First-principles data

Q: What does r2SCAN give for NaO5SiTa (No. 15)?
A: The electrons per atom (filled shells, Ta 5d) is 2.3, the band centre from the valence band top (filled shells, Ta 5d) is -3.62 eV, the electrons per atom (filled shells, Si 3p) is 0.9, the band centre from the valence band top (filled shells, Si 3p) is -3.94 eV, the electrons per atom (filled shells, O 2p) is 5.1 and the band centre from the valence band top (filled shells, O 2p) is -2.22 eV.

Task: estimate the r2SCAN result for Au6ZnAl2 (Fmmm).
Answer: electrons per atom (filled shells, Au 5d) 9.7, band centre from the Fermi level (filled shells, Au 5d) -5.18 eV, electrons per atom (filled shells, Zn 3d) 10, band centre from the Fermi level (filled shells, Zn 3d) -8.10 eV, electrons per atom (filled shells, Al 3p) 2.6 and band centre from the Fermi level (filled shells, Al 3p) -4.91 eV

Q: What does r2SCAN+rVV10 give for TlPSeS2 (Immm)?
A: The electrons per atom (filled shells, S 3p) is 4.5 and the band centre from the valence band top (filled shells, S 3p) is -2.12 eV.

Q: What does r2SCAN+rVV10 give for C14H28Co3N6O20P4 (P-1)?
A: The electrons per atom (filled shells, N 2p) is 3.1, the band centre from the valence band top (filled shells, N 2p) is -8.02 eV, the electrons per atom (filled shells, H 1s) is 0.5, the band centre from the valence band top (filled shells, H 1s) is -8.18 eV, the electrons per atom (filled shells, Co 3d) is 7.2 and the band centre from the valence band top (filled shells, Co 3d) is -1.98 eV.

Task: estimate the r2SCAN result for As4Hf2NiPd3Ti (No. 6).
Answer: electrons per atom (filled shells, Hf 5d) 3.1, band centre from the Fermi level (filled shells, Hf 5d) -3.24 eV, electrons per atom (filled shells, Ti 3d) 2.9, band centre from the Fermi level (filled shells, Ti 3d) -2.30 eV, electrons per atom (filled shells, Ni 3d) 8.9 and band centre from the Fermi level (filled shells, Ni 3d) -2.13 eV

Task: estimate the r2SCAN+U result for ClH2O2Pu (No. 11).
Answer: electrons per atom (filled shells, H 1s) 0.3, band centre from the valence band top (filled shells, H 1s) -7.45 eV, electrons per atom (filled shells, Cl 3p) 5.5 and band centre from the valence band top (filled shells, Cl 3p) -3.65 eV

Task: estimate the r2SCAN result for BaO14P4Sc2 (No. 2).
Answer: electrons per atom (filled shells, Ba 5p) 6.0, band centre from the valence band top (filled shells, Ba 5p) -10.56 eV, electrons per atom (filled shells, Sc 3d) 1.1, band centre from the valence band top (filled shells, Sc 3d) -3.24 eV, electrons per atom (filled shells, P 3p) 1.1 and band centre from the valence band top (filled shells, P 3p) -5.01 eV

Q: What does r2SCAN+U give for HfLi4MnO6 (No. 5)?
A: The electrons per atom (filled shells, Mn 3d) is 4.8, the band centre from the valence band top (filled shells, Mn 3d) is -3.40 eV, the electrons per atom (filled shells, Hf 5d) is 1.8, the band centre from the valence band top (filled shells, Hf 5d) is -3.03 eV, the electrons per atom (filled shells, O 2p) is 5.1 and the band centre from the valence band top (filled shells, O 2p) is -1.96 eV.

Task: estimate the r2SCAN result for Nb2Pt9Sc (No. 123).
Answer: electrons per atom (filled shells, Sc 3d) 1.8, band centre from the Fermi level (filled shells, Sc 3d) -3.93 eV, electrons per atom (filled shells, Nb 4d) 4.1, band centre from the Fermi level (filled shells, Nb 4d) -4.30 eV, electrons per atom (filled shells, Pt 5d) 8.9 and band centre from the Fermi level (filled shells, Pt 5d) -4.34 eV

Q: What does r2SCAN give for Al4EuS7 (No. 31)?
A: The electrons per atom (filled shells, Eu 5d) is 1.0, the electrons per atom (filled shells, Eu 4f) is 7.0, the band centre from the valence band top (filled shells, Eu 4f) is -0.04 eV, the electrons per atom (filled shells, Al 3p) is 1.6, the electrons per atom (filled shells, S 3p) is 4.8 and the band centre from the valence band top (filled shells, S 3p) is -4.17 eV.

Task: estimate the r2SCAN+U result for FeMgO4Ti (No. 76).
Answer: electrons per atom (filled shells, Fe 3d) 6.2, band centre from the valence band top (filled shells, Fe 3d) -3.48 eV, electrons per atom (filled shells, Ti 3d) 2.0, band centre from the valence band top (filled shells, Ti 3d) -4.54 eV, electrons per atom (filled shells, O 2p) 5.1 and band centre from the valence band top (filled shells, O 2p) -4.10 eV

Q: What does r2SCAN give for AcNiPuS4 (No. 2)?
A: The electrons per atom (filled shells, Ni 3d) is 8.6, the band centre from the valence band top (filled shells, Ni 3d) is -2.37 eV, the electrons per atom (filled shells, Ac 6d) is 1.8, the electrons per atom (filled shells, Ac 5f) is 0.4, the band centre from the valence band top (filled shells, Ac 5f) is -2.73 eV and the electrons per atom (filled shells, Pu 6d) is 2.2.